At the HSE06 level, SbOCl (space group P4/nmm, tetragonal) shows a theoretical direct band gap of 3.63 eV.